DFT results

Ti2PtAl (space group F-43m) | DFT (r2SCAN) | spin contribution to the total magnetic moment with SOC 3.00 μB per formula unit
Nb$_6$NiIr (space group No. 200) | DFT (r2SCAN) | Nb 4d projected DOS at the Fermi level (states/eV per Nb atom) 0.67 | Ni 3d projected DOS at the Fermi level (states/eV per Ni atom) 1.15 | Ir 5d projected DOS at the Fermi level (states/eV per Ir atom) 0.22
In$_{0.875}$Al$_{0.125}$As$_{0.5}$P$_{0.5}$–InP heterointerface (substrate: InP(001)) | HSE06+SOC | ΔE$_c$ (InP relative to In$_{0.875}$Al$_{0.125}$As$_{0.5}$P$_{0.5}$) 0.0603 eV | ΔE$_v$ (In$_{0.875}$Al$_{0.125}$As$_{0.5}$P$_{0.5}$ relative to InP) 0.223 eV | theoretical energy gap of In$_{0.875}$Al$_{0.125}$As$_{0.5}$P$_{0.5}$ 1.10 eV | theoretical energy gap of InP 1.38 eV
LuV$_{0.25}$As$_{0.75}$O$_4$ (space group No. 141), random-alloy phase | hybrid DFT (HSE06) | theoretical E$_{gap}$ 5.24 eV